Computed values

formula, symmetry, theory, result
SrAgAl, P-62m, HSE12s, volume of the conventional unit cell 229.8 Å³; number of formula units Z 3; volume per atom 25.53 Å³
LaYMgO4, P4/nmm, r2SCAN, cell volume V (Z = 2) 184.0 Å³
BaSrTi2O6 (BST50), "P4/mmm, tetragonal", rigid-ion Morse (force field), volume of the conventional unit cell (10 atoms) 124.5 Å³
B4P2AsSb, "R3m, rhombohedral", PBE, unit-cell volume (hexagonal axes) 333.6 Å³; number of atoms in the cell 24
WGeSi, "I4mm, tetragonal", rVV10, conventional cell volume (6 atoms) 89.20 Å³
Na4Cr5O10, "C2/m, monoclinic", r2SCAN, unit-cell volume (Z = 2) 401.7 Å³
NaSbSe2, P4122, r²SCAN+rVV10, unit cell volume 420.5 Å³; number of formula units Z 4
MoCu, "R-3m, rhombohedral", PBE, "volume of the conventional unit cell (hexagonal axes, Z = 3) 85.33 Å³; volume per atom 14.22 Å³"
Ti6MnSb2, "P-62m, hexagonal", r2SCAN, conventional cell volume 159.3 Å³; number of atoms in the cell 9; volume per atom 17.70 Å³
CdInAlO4, Imma, PBE, unit cell volume (28 atoms) 350.1 Å³
SrTiNi2Sb2, R3m, MACE-MPA-0 (machine-learned potential), conventional cell volume (hexagonal axes) 390.3 Å³; number of formula units Z 3
Ta8Os, R-3, r²SCAN+rVV10, unit cell volume (hexagonal axes) 467.4 Å³; number of atoms in the cell 27
KSi2P3, "C2/c, monoclinic", BLYP, volume of the conventional unit cell (Z = 16) 2326 Å³
La3Co2Sn7, "Cmmm, orthorhombic", PBEsol, cell volume V 571.7 Å³; number of formula units Z 2; volume per atom 23.82 Å³
TlAg2GaSe4, I-4, r²SCAN+rVV10, conventional cell volume (16 atoms) 424.8 Å³
GaBAs2, P-4m2, PET-OMAD-S+D3(BJ) (machine-learned potential), cell volume 69.31 Å³; number of formula units Z 1